r²SCAN+rVV10 predicts that a (001) slab of tetragonal double perovskite Sr2GaSbO6 has a surface energy of 1.5 J m⁻².

r²SCAN predicts that a (0001) slab of V8WGe in R-3m has a surface energy of 2.2 J m⁻².

r²SCAN+rVV10 predicts that the (20-21) surface of YMgGa in P-62m has a surface energy of 1.4 J m⁻².

r²SCAN+rVV10 gives the (01-1) surface of Sb8Se3S9 in P-1 (ending in 2 S over Se) a surface energy of 0.3 J m⁻².